formula, space group, system, theory, remark, surface formation energy [J/m²]
CaThIr, Pnma, (201) surface, r2SCAN+rVV10, -, 1.08
WBe12, I4/mmm, (111) slab, r²SCAN, -, 2.55
IrPtGe, Pnma, (011) slab, r²SCAN, -, 1.75
LiSc2Ru, Fm-3m, (110) surface, r²SCAN, -, 1.48
Ti2NbN3, I4/mmm, "(110) surface, 6.4 Å film", DFT-LDA, doubtful: it includes the strain energy of another functional's geometry, 1.81
K2BaTe2, Pnma, (310) slab, r2SCAN+rVV10, -, 0.38
YAuTl, F-43m, (111) slab, r²SCAN, -, 0.94
Nb2MoCN2, P-6m2, "(11-20) slab, 7.4 Å thin film", MACE-MPA-0 (machine-learned potential), -, 2.16
BaGaSi, P-6m2, (11-20) surface, r2SCAN+rVV10, -, 0.92
Cs2Ni3Se4, Fmmm, "(001) slab, ISPIN = 1", GGA-PBE, -, 0.03
wolframite-type zinc tungsten oxide, -, "(001) slab, 10.0 Å thin film", GGA-PBEsol, doubtful: it includes the strain energy of another functional's geometry, 1.17
BaCuP, P6_3/mmc, (11-20) slab, GGA-PBE, -, 0.66
Nb3S7, P-6, (0001) slab, GGA-PBE, -, 0.03
Sr2CaF6, P-3m1, "(11-20) slab, 3.9 Å thin film", DFT-LDA, -, 0.64
ottemannite ditin trisulfide, Pnma, (100) slab, r2SCAN+rVV10, -, 0.33
Ga4AlSb5, Imm2, "(100) surface, 6.6 Å film", GGA-PBE, -, 0.50